Calculated properties

With r2SCAN+U shifted to the HSE06 gap, we obtain for hexagonal RbFe(HPO3)2 (space group P63mc) an index of refraction at 589 nm for light polarized perpendicular to the c-axis of 1.73 and a refractive index for 589 nm light polarised parallel to the c-axis of 1.66. With an independent-particle absorption spectrum (r2SCAN, shifted to HSE06's gap), we obtain for stannite Cu2CdGeSe4 (space group I-42m) a calculated absorption onset offset E_onset − Eg of 0.02 eV, a Δn(589 nm) of 0.207 and an index of refraction n for 589 nm light of 3.38.